Computed values

Within r2SCAN, tetragonal Na4Au3Ga (#140) is found to have an RMS Fermi velocity v_F,rms of 6.09 10⁵ m/s, an intraband plasma frequency for a-axis polarisation of 2.56 eV, a plasma frequency for light polarized along b of 2.56 eV and a c-axis plasma frequency of 4.48 eV. orthorhombic WMo (#65) was studied in r2SCAN, where its RMS Fermi velocity v_F,rms equals 9.07 10⁵ m/s, its intraband plasma frequency for a-axis polarisation equals 7.88 eV, its plasma frequency for light polarized along b equals 7.94 eV and its c-axis plasma frequency equals 7.83 eV.